First-principles data

tetragonal GaMgRh (No. 107) / DFT (r2SCAN) / net moment 0.25 μB/formula unit